Computed values

In2AlGaO6 (space group Cm, No. 8) by MACE-MPA-0+D3(BJ) (machine-learned potential) → unit-cell volume 235.7 Å³, number of atoms in the cell 20, volume per atom 11.78 Å³
BiThTe (space group P4/nmm, No. 129) by DFT (r2SCAN) → conventional cell volume (Z = 2) 189.2 Å³
Sr2PbS3 (space group P-3m1, No. 164) by DFT (r2SCAN) → unit cell volume 164.5 Å³, number of formula units Z 1
Sr4Te2Br3Cl (space group Cm, No. 8) by HSE06+D3(BJ) → unit cell volume 658.9 Å³, number of formula units Z 2
InGaSeTe (space group P3m1, No. 156) by MACE-MPA-0+D3(BJ) (machine-learned potential) → volume of the unit cell 238.1 Å³, number of formula units Z 2
V3Ag2 (space group Fmmm, No. 69) by DFT-PBEsol → conventional cell volume (20 atoms) 289.7 Å³, volume per atom 14.48 Å³
MgHg6Te7 (space group R3m) by DFT-PBEsol → volume of the conventional unit cell (hexagonal axes) 1447 Å³, number of atoms in the cell 42, volume per atom 34.45 Å³
Ta3Ni (space group Pm-3n, No. 223) by BEEF-vdW → unit cell volume 133.1 Å³, number of formula units Z 2
ordered Bi2S1.5Te1.5 (space group Immm, No. 71) by DFT (LDA) → volume of the unit cell 548.2 Å³, number of atoms in the cell 20, volume per atom 27.41 Å³
Sc2InAlO6 (space group P-6m2, No. 187) by SevenNet-l3i5 (machine-learned potential) → cell volume 120.3 Å³, number of atoms in the cell 10
Ba4Cu3Si5 (space group R3, No. 146) by vdW-DF-cx → unit cell volume (hexagonal axes, Z = 3) 857.5 Å³
Cu2HgSiSe2Te2 (space group Fmm2) by AM05 → cell volume V 815.4 Å³, number of atoms in the cell 32, volume per atom 25.48 Å³
Sr3Cu2O5 (space group Immm, No. 71) by DFT-PBEsol → volume of the unit cell 275.3 Å³, number of formula units Z 2
LuNbO4 (space group P2/c) by DFT-PBE → conventional cell volume (12 atoms) 142.1 Å³
MoPdGe2 (space group P2_1, No. 4) by DFT-PBE → volume of the conventional unit cell 128.2 Å³, number of atoms in the cell 8, volume per atom 16.02 Å³
SrPdIn2 (space group Cmcm) by DFT (r2SCAN) → unit cell volume (Z = 4) 395.4 Å³
ordered In0.5Ga0.5Sb (space group P3m1, No. 156) by r²SCAN+D4 → unit cell volume (4 atoms) 126.7 Å³, volume per atom 31.66 Å³
Na2PO8F (space group P3) by WC → volume of the unit cell (12 atoms) 216.3 Å³
Ni3Pt5GeSi3 (space group Pm, No. 6) by PET-OMat-S (machine-learned potential) → volume of the unit cell 170.9 Å³, number of formula units Z 1
rhombohedral Al4C3 (space group R-3m) by r²SCAN0 → unit cell volume (hexagonal axes) 237.6 Å³, number of formula units Z 3
Fe5Ir6Ga (space group C2/m, No. 12) by PET-OMat-S (machine-learned potential) (remark: not the ground state) → volume of the unit cell (Z = 2) 306.1 Å³
yttrium oxide (space group P6_3/mmc, No. 194) by BLYP → unit cell volume (10 atoms) 160.5 Å³
GaAuBi2 (space group R3m) by DFT (r2SCAN) → volume of the conventional unit cell (hexagonal axes) 385.2 Å³, number of formula units Z 3
Na2GaBO4 (space group I-4, No. 82) by BLYP → cell volume V 180.1 Å³, number of atoms in the cell 16